| Crystal | Space group | System | Theory | Remark | Result |
|---|---|---|---|---|---|
| La$_{2}$VCo$_{16}$ | R3m | - | r2SCAN+DMFT at 600 K with a fixed double counting | - | smaller of the magnetic-ion shares of the valence and conduction band edge states in DMFT, taken as 0 when no gap exists or a wide band sets it 0.00 %; electronic heat capacity coefficient by DMFT 194 mJ/(mol K²) |
| Mg$_{5}$Ag$_{2}$Ga$_{5}$ | C2/m | - | r²SCAN | - | energy above the convex hull 63 meV/atom; energy of cohesion 2.48 eV/atom; electronic density of states at the Fermi level N(E$_{F}$) 0.30 per eV per atom; bare Sommerfeld coefficient 8.4 mJ/(mol K²); density ρ 5.01 g/cc |
| CaAg$_{2}$Ge$_{2}$ | I4/mmm | - | r²SCAN | - | specific heat capacity at room temperature 0.313 J g⁻¹ K⁻¹; C$_{el}$ 1.0 J/(mol K) |
| VIr3 | Pm-3m | - | r²SCAN | - | mean coefficient of linear thermal expansion at room temperature 6.832 ×10⁻⁶ K⁻¹; average Grüneisen parameter at room temperature 2.503; C$_{p}$(300 K) 97.44 J/(mol K); entropy at 298.15 K 131.88 J/(mol K) |
| LaCoZn | C2/m | - | r²SCAN | - | energy above the convex hull 61 meV/atom; energy of cohesion 3.54 eV/atom; electronic density of states at the Fermi level N(E$_{F}$) 0.69 per eV per atom; bare Sommerfeld coefficient 4.86 mJ/(mol K²); density ρ 7.03 g/cc |
| ZrZnAl$_{2}$ | P4/mmm | - | r²SCAN | - | energy above the convex hull 0.0 meV/atom; energy of cohesion 4.10 eV/atom; electronic density of states at the Fermi level N(E$_{F}$) 0.23 per eV per atom; bare Sommerfeld coefficient 2.20 mJ/(mol K²); density ρ 5.23 g/cc |
| ordered Sn$_{0.25}$Ge$_{0.25}$Si$_{0.5}$O$_{2}$ | P2/m | - | GGA-PBEsol | - | softest optical mode frequency at q = 0 (negative if unstable) 151.8 cm⁻¹; mean high-frequency relative permittivity 4.003; mean coefficient of linear thermal expansion at room temperature 4.489 ×10⁻⁶ K⁻¹; average Grüneisen parameter at room temperature 1.132; C$_{p}$(300 K) 49.59 J/(mol K); entropy at 298.15 K 38.85 J/(mol K) |
| NbPt$_{2}$Be | P4/mmm | - | r²SCAN | - | energy above the convex hull 0.0 meV/atom; energy of cohesion 6.18 eV/atom; electronic density of states at the Fermi level N(E$_{F}$) 0.38 per eV per atom; bare Sommerfeld coefficient 3.60 mJ/(mol K²); density ρ 14.92 g/cc; E$_{form}$ (SOC) -0.768 eV/atom |
| Ni$_{5}$SiSeS | Cmcm | - | PBEsol+DMFT | - | coefficient of the T-linear term in the electronic heat capacity 12.256 mJ/(mol K²) |
| Ba$_{2}$RuPtP | P4/nmm | - | r2SCAN+rVV10 | - | energy above the convex hull 78 meV/atom; energy of cohesion 5.01 eV/atom; electronic density of states at the Fermi level N(E$_{F}$) 0.42 per eV per atom; bare Sommerfeld coefficient 4.90 mJ/(mol K²); density ρ 7.37 g/cc; E$_{form}$ (SOC) -0.813 eV/atom |
| Sc$_{3}$BBi | Cmmm | - | r²SCAN | - | energy above the convex hull 78 meV/atom; energy of cohesion 4.70 eV/atom; electronic density of states at the Fermi level N(E$_{F}$) 0.47 per eV per atom; bare Sommerfeld coefficient 5.50 mJ/(mol K²); density ρ 5.62 g/cc; E$_{form}$ (SOC) -0.568 eV/atom |
| HfPdGe | Pnma | - | PET-OMAD-S (machine-learned potential) | - | mean coefficient of linear thermal expansion at room temperature 10.34 ×10⁻⁶ K⁻¹; average Grüneisen parameter at room temperature 1.996; C$_{p}$(300 K) 72.54 J/(mol K); entropy at 298.15 K 105.96 J/(mol K) |
| Fe$_{3}$SnAl$_{2}$ | P4/mmm | - | PBEsol+DMFT | - | coefficient of the T-linear term in the electronic heat capacity 33.210 mJ/(mol K²) |
| ZrWCoSi2 | I-4m2 | - | PBEsol+DMFT | - | coefficient of the T-linear term in the electronic heat capacity 21.600 mJ/(mol K²) |
| Co2MnSn | Fm-3m | - | r²SCAN | - | isobaric heat capacity at room temperature 95.6 J/(mol K); specific heat capacity at room temperature 0.328 J g⁻¹ K⁻¹; C$_{el}$ 1.2 J/(mol K) |
| YNiHgGe$_{2}$ | I$\bar{4}$m2 | - | PBEsol+DMFT | - | coefficient of the T-linear term in the electronic heat capacity 3.505 mJ/(mol K²) |
| Y3ZrSb5 | P63/mcm | - | r2SCAN+rVV10 | - | energy above the convex hull 105 meV/atom; energy of cohesion 4.72 eV/atom; electronic density of states at the Fermi level N(E$_{F}$) 0.39 per eV per atom; bare Sommerfeld coefficient 8.37 mJ/(mol K²); density ρ 6.90 g/cc; E$_{form}$ (SOC) -1.058 eV/atom |
| Ba$_{3}$CaMo$_{2}$O$_{9}$ | C2 | - | r2SCAN+U | - | 50 K vibrational entropy 34 J/(mol K); 100 K vibrational entropy 114 J/(mol K); 200 K vibrational entropy 260 J/(mol K); 298 K vibrational entropy 374 J/(mol K); 600 K vibrational entropy 606 J/(mol K); 1000 K vibrational entropy 790 J/(mol K) |
| HfCu$_{4}$Si$_{2}$ | P4$_{2}$/mnm | - | r²SCAN | - | energy above the convex hull 0.0 meV/atom; energy of cohesion 4.80 eV/atom; electronic density of states at the Fermi level N(E$_{F}$) 0.32 per eV per atom; bare Sommerfeld coefficient 5.39 mJ/(mol K²); density ρ 8.74 g/cc; E$_{form}$ (SOC) -0.331 eV/atom |
| Sr$_{3}$Ta$_{6}$Si$_{4}$O$_{26}$ | P$\bar{6}$2m | - | r2SCAN, harmonic, at constant volume | - | r²SCAN-calculated harmonic lattice heat capacity C$_{v}$ at 298 K 702 J/(mol K) |
| Pd$_{6}$Sn$_{2}$Se | P$\bar{6}$2m | - | r²SCAN | - | energy above the convex hull 71 meV/atom; energy of cohesion 4.15 eV/atom; electronic density of states at the Fermi level N(E$_{F}$) 0.28 per eV per atom; bare Sommerfeld coefficient 5.85 mJ/(mol K²); density ρ 10.55 g/cc; E$_{form}$ (SOC) -0.409 eV/atom |
| Cu3Ag | C2/m | - | r²SCAN | - | energy above the convex hull 95 meV/atom; energy of cohesion 3.54 eV/atom; electronic density of states at the Fermi level N(E$_{F}$) 0.27 per eV per atom; bare Sommerfeld coefficient 2.52 mJ/(mol K²); density ρ 9.57 g/cc |
| Sr$_{3}$Zn$_{2}$ | R$\bar{3}$c | - | r²SCAN | - | energy above the convex hull 56 meV/atom; energy of cohesion 1.77 eV/atom; electronic density of states at the Fermi level N(E$_{F}$) 0.56 per eV per atom; bare Sommerfeld coefficient 6.65 mJ/(mol K²); density ρ 3.46 g/cc |
| Zr$_{5}$P$_{2}$S$_{4}$ | R$\bar{3}$m | - | r2SCAN+rVV10 | - | energy above the convex hull 84 meV/atom; energy of cohesion 6.18 eV/atom; electronic density of states at the Fermi level N(E$_{F}$) 0.29 per eV per atom; bare Sommerfeld coefficient 7.6 mJ/(mol K²); density ρ 5.04 g/cc |
| Zr3Cu2Ga4 | C2/m | - | r²SCAN | - | energy above the convex hull 3 meV/atom; energy of cohesion 4.59 eV/atom; electronic density of states at the Fermi level N(E$_{F}$) 0.38 per eV per atom; bare Sommerfeld coefficient 8.01 mJ/(mol K²); density ρ 7.46 g/cc |
| Hf$_{0.67}$Zr$_{0.25}$Al$_{0.08}$O$_{1.96}$ glass | - | - | r2SCAN+rVV10 | a learned potential made the glass | vibrational entropy at room temperature 2.33 k_B per atom; E$_{ZPE}$ 69.3 meV/atom |
| Zr$_{3}$Ru$_{5}$B$_{2}$ | P4/mbm | - | r²SCAN | - | energy above the convex hull 0.0 meV/atom; energy of cohesion 6.77 eV/atom; electronic density of states at the Fermi level N(E$_{F}$) 0.52 per eV per atom; bare Sommerfeld coefficient 12.4 mJ/(mol K²); density ρ 9.42 g/cc |
| YTiGe | I4/mmm | - | PBEsol+DMFT | - | coefficient of the T-linear term in the electronic heat capacity 16.107 mJ/(mol K²) |
| V6Mn5Ir | Immm | - | r²SCAN | - | energy above the convex hull 33 meV/atom; energy of cohesion 4.56 eV/atom; electronic density of states at the Fermi level N(E$_{F}$) 0.53 per eV per atom; bare Sommerfeld coefficient 14.9 mJ/(mol K²); density ρ 7.89 g/cc; E$_{form}$ (SOC) -0.283 eV/atom |
| half-Heusler YPdBi | - | - | r²SCAN | - | 50 K vibrational entropy 17.1 J/(mol K); 100 K vibrational entropy 49.8 J/(mol K); 200 K vibrational entropy 95.1 J/(mol K); 298 K vibrational entropy 123.9 J/(mol K); 600 K vibrational entropy 175.2 J/(mol K); 1000 K vibrational entropy 213.3 J/(mol K) |
| Ca$_{2}$Rh$_{3}$As | R$\bar{3}$m | -1% biaxial strain parallel to (0001) | PBEsol+DMFT | - | coefficient of the T-linear term in the electronic heat capacity 7.662 mJ/(mol K²) |
| CuCd$_{2}$(PO$_{4}$)$_{2}$ | P$\bar{1}$ | - | r²SCAN | - | 50 K vibrational entropy 23 J/(mol K); 100 K vibrational entropy 75 J/(mol K); 200 K vibrational entropy 173 J/(mol K); 298 K vibrational entropy 252 J/(mol K); 600 K vibrational entropy 432 J/(mol K); 1000 K vibrational entropy 584 J/(mol K) |